First-principles data

## barite-type CaSO4 in Pnma
r2SCAN results
volume of the unit cell: 282.5 Å³
number of atoms in the cell: 24
volume per atom: 11.77 Å³

## Hf2 Lu3 N4 in C2/m
r2SCAN results
unit cell volume (18 atoms): 251.5 Å³

## TiWO3 in C2/m
PBEsol results
conventional cell volume (Z = 4): 208.1 Å³

## Al1 As1 Ga2 Sb2 in Imm2
mBEEF results
unit cell volume: 323.2 Å³
number of atoms in the cell: 12
volume per atom: 26.93 Å³

## K1 Mo1 O6 Sr1 W1 in F-43m
r2SCAN+U results
cell volume V: 513.6 Å³
number of atoms in the cell: 40

## MnRu5Ga4 in P4/mmm
PBEsol results
unit cell volume (10 atoms): 132.1 Å³

## Sn2Te3 in R-3m
r2SCAN+rVV10 results
unit cell volume (hexagonal axes, Z = 3): 475.2 Å³

## Ba6S5I in C2/m
r2SCAN+rVV10 results
unit cell volume: 811.7 Å³
number of formula units Z: 2